Computed values

Compound	Symmetry	Case	Functional	Remark	Result
Cu3 F8 Ga1	P21	-	r2SCAN+U	-	energy above the convex hull 67 meV per atom; ρ 4.77 g cm⁻³
AlTa3N4	Pm-3m	Al 2p3/2 core level	DFT-HSE06	-	binding energy relative to the Fermi level 74.91 eV
stannite silver zinc tin sulfide	-	Sb-on-Sn substitution	r2SCAN with HSE06 band edges	-	E_ZPL (hole capture, initial charge 0) 0.79 eV; reorganization energy for hole capture by the q = 0 defect 0.36 eV; mean phonon energy of the q → q + 1 hole-capture transition with q = 0 30 meV; lower limit of the Huang-Rhys parameter for hole capture at q = 0 11.9; classical energy barrier for hole capture by multiphonon emission at charge 0 0.13 eV; peak photon energy emitted if hole capture by the 0 charge state is radiative 0.43 eV
Cu1 Sr1 Ti1	I4/mmm	-	DFT-r2SCAN	the magnetic order is undecided	magnetic moment 0.01 μB per atom
BaCaCuGaO3Se	P4/nmm	-	HSE06+D3	-	magnetic moment 0.00 μB per atom
O8 Sc4 Si1	C2/m	-	DFT-PBEsol	-	aggregate shear-wave velocity VS 4.089 km s⁻¹; θD^el 609.5 K
Ga1 Ge1 La2	Amm2	-	DFT-r2SCAN	metallic, and in good metals electrons carry most of the heat	B/G ratio 1.49; longitudinal acoustic velocity 4.21 km s⁻¹; transverse elastic wave velocity vt 2.51 km s⁻¹; average elastic wave velocity vm 2.78 km s⁻¹; Debye temperature θD 273 K; minimum lattice thermal conductivity κ_min 0.56 W/(m·K)
Cs2Zn2S3	C2/m	-	r2SCAN + SOC	-	spin splitting of the valence band 0.00 meV; VB spin-splitting coefficient α 0.00 eV Å; magnitude of the conduction-band spin splitting 0.00 meV; conduction-band spin-splitting coefficient α 0.00 eV Å
KNbS2	P63/mmc	-	DFT-r2SCAN	-	K root mean square displacement (1D RMSD) at 298 K 0.108 Å; Nb root mean square displacement (1D RMSD) at 298 K 0.063 Å; S root mean square displacement (1D RMSD) at 298 K 0.075 Å
MnAl(001) [P4/mmm]/Ni3Sn4(100) [C2/m], lattice match 3	-	-	r2SCAN+rVV10	-	shortest distance across the interface 2.39 Å; Φ(MnAl) − Φ(Ni3Sn4) -0.649 eV
Co1 In1 Pd1 Sc1	F-43m	-	DFT-r2SCAN	-	modulus of rigidity 61.2 GPa; E 157 GPa; Poisson's coefficient ν 0.29; ρ 8.16 g cm⁻³; bulk modulus (K) 122 GPa; universal anisotropic index 0.69
Ca1 Mg1 Se2	R-3m	-	PET-OMat-S+D3(BJ) (machine-learned potential)	-	wavenumber of the lowest-lying optical phonon at the Brillouin zone centre (negative if imaginary) 118.9 cm^-1; average lattice thermal conductivity at room temperature 7.640 W/(m·K); phonon thermal conductivity κph in the plane normal to c at room temperature 7.147 W/(m·K); κph ∥ c at room temperature 8.624 W/(m·K); lattice thermal conductivity (κxx + κyy + κzz)/3 at room temperature with one isotope per element 7.979 W/(m·K)